r2SCAN gives Ga₃PdU₂ (P6₃/mmc, No. 194) a formation energy of -0.46 eV/atom. r²SCAN+U gives the (010) Cl₂Ni₃O₁₀Se₄ surface (C2/m, No. 12) (3 O termination above Ni and, on the other side, NiCl₂ termination above 3 O) a mean surface energy of 0.41 J/m², an empty surface states below conduction bottom of 0.37 eV and a mean tensile surface stress averaged over directions of -0.3 N/m.